Calculated properties

- K<sub>2</sub>Cu<sub>2</sub>GeS<sub>4</sub> (P2/c): r2SCAN meta-GGA distance to the next valence band 0.00 eV
- K4TlCl5 (I4/m): r2SCAN+rVV10 distance to the next valence band 1.39 eV
- Sr<sub>2</sub>AsH (P2<sub>1</sub>/c): r2SCAN+rVV10 distance to the next valence band 0.21 eV
- Na<sub>2</sub>PmYTe<sub>4</sub> (P2/m): r2SCAN+rVV10 distance to the next valence band 0.00 eV
- Ba<sub>2</sub>SiSe<sub>4</sub> (P2<sub>1</sub>/m): r2SCAN+rVV10 distance to the next valence band 0.06 eV
- C10H14N2O5 (P1): r2SCAN+rVV10 distance to the next valence band 0.04 eV
- C<sub>10</sub>H<sub>17</sub>NO<sub>6</sub> (P2<sub>1</sub>): r2SCAN+rVV10 distance to the next valence band 0.00 eV
- AgBiO(SeO<sub>4</sub>) (C2/c): r2SCAN meta-GGA distance to the next valence band 0.85 eV
- Ba<sub>6</sub>TeSe<sub>5</sub> (C2/m): r2SCAN+rVV10 distance to the next valence band 0.00 eV
- Rb<sub>2</sub>NaBi (P6<sub>3</sub>/mmc): r2SCAN+rVV10 distance to the next valence band 0.00 eV
- NaPb<sub>2</sub>IO<sub>6</sub> (Fm-3m): r2SCAN meta-GGA distance to the next valence band 0.00 eV
- Cs2Pb2UTe6 (C2/m): r2SCAN+rVV10 distance to the next valence band 0.04 eV
- Zn<sub>2</sub>Ga<sub>2</sub>O<sub>5</sub> (R3m): r2SCAN meta-GGA distance to the next valence band 0.00 eV
- LaInMo<sub>2</sub>O<sub>8</sub> (P-3m1): r2SCAN+U distance to the next valence band 1.14 eV
- CuGeIrS<sub>4</sub> (Imma): r2SCAN meta-GGA distance to the next valence band 0.13 eV
- RbKHgO (Imm2): r2SCAN+rVV10 distance to the next valence band 0.80 eV